At the r2SCAN level, VCoB2 (Pnma) shows a ρλ product along the least favorable axis of 27.0 ×10⁻¹⁶ Ω m². According to r2SCAN, Y2Pt6CuB (R-3m) has a ρλ product along the least favorable axis of 27.8 ×10⁻¹⁶ Ω m². According to r2SCAN, Sc<sub>5</sub>HfN<sub>4</sub> (C2/m) has a ρλ product along the least favorable axis of 49.8 ×10⁻¹⁶ Ω m². At the r²SCAN+rVV10 level, Ba<sub>4</sub>Pt (P2/m) shows a ρλ product along the least favorable axis of 81.3 ×10⁻¹⁶ Ω m² and a degree of spin polarization of the current of -3 %. According to r2SCAN, La<sub>4</sub>Ni<sub>2</sub>Rh (Fdd2) has a ρλ product along the least favorable axis of 31.7 ×10⁻¹⁶ Ω m². According to r2SCAN, Nb2WB2 (P4/mbm) has a ρλ product along the least favorable axis of 25.6 ×10⁻¹⁶ Ω m². According to r2SCAN, ZrPt<sub>2</sub> (Pnma) has a ρλ product along the least favorable axis of 43.5 ×10⁻¹⁶ Ω m². At the r2SCAN level, MgPt<sub>7</sub>Si<sub>2</sub> (I4/mmm) shows a ρλ product along the least favorable axis of 16.5 ×10⁻¹⁶ Ω m². At the r2SCAN level, ZrPdAl<sub>2</sub> (Cmcm) shows a ρλ product along the least favorable axis of 21.3 ×10⁻¹⁶ Ω m². According to r2SCAN, Sm4Pd4Si3 (C2/c) has a ρλ product along the least favorable axis of 42.6 ×10⁻¹⁶ Ω m². According to r2SCAN, Fe<sub>6</sub>NiRh<sub>5</sub> (Immm) has a ρλ product along the least favorable axis of 17.3 ×10⁻¹⁶ Ω m² and a degree of spin polarization of the current of 67 %. At the r2SCAN level, Pt5PbSi (P4/mmm) shows a ρλ product along the least favorable axis of 40.8 ×10⁻¹⁶ Ω m². At the r2SCAN level, Sr<sub>2</sub>MgZn<sub>5</sub> (Cmcm) shows a ρλ product along the least favorable axis of 26.3 ×10⁻¹⁶ Ω m². According to r2SCAN, V<sub>12</sub>CrGa<sub>3</sub> (Pmmm) has a ρλ product along the least favorable axis of 22.6 ×10⁻¹⁶ Ω m² and a degree of spin polarization of the current of -20 %. At the r²SCAN+rVV10 level, Pt<sub>2</sub>BiTe (P-3m1) shows a ρλ product along the least favorable axis of 30.5 ×10⁻¹⁶ Ω m². According to r2SCAN, La<sub>2</sub>Au<sub>7</sub>Al<sub>3</sub> (P2/m) has a ρλ product along the least favorable axis of 17.0 ×10⁻¹⁶ Ω m². At the r2SCAN level, Ca<sub>2</sub>Zn<sub>2</sub>Ga (C2/m) shows a ρλ product along the least favorable axis of 31.3 ×10⁻¹⁶ Ω m². At the r2SCAN level, Co<sub>6</sub>Ge<sub>2</sub>Si (Amm2) shows a ρλ product along the least favorable axis of 61.4 ×10⁻¹⁶ Ω m². At the r2SCAN level, Sc<sub>2</sub>IrCu (P4/mmm) shows a ρλ product along the least favorable axis of 15.0 ×10⁻¹⁶ Ω m². At the r2SCAN level, LaAu<sub>3</sub>In<sub>4</sub> (P4/mmm) shows a ρλ product along the least favorable axis of 29.3 ×10⁻¹⁶ Ω m². According to r2SCAN, Ag<sub>3</sub>AuSe<sub>3</sub> (P-1) has a ρλ product along the least favorable axis of 129 ×10⁻¹⁶ Ω m². According to r2SCAN, Sr<sub>2</sub>ScPt<sub>4</sub>Sn<sub>3</sub> (P-4m2) has a ρλ product along the least favorable axis of 52.1 ×10⁻¹⁶ Ω m². At the r2SCAN level, Y6InGa2 (Immm) shows a ρλ product along the least favorable axis of 90.6 ×10⁻¹⁶ Ω m². At the r2SCAN level, YV<sub>2</sub>Co<sub>10</sub> (Immm) shows a ρλ product along the least favorable axis of 22.3 ×10⁻¹⁶ Ω m² and a degree of spin polarization of the current of 24 %.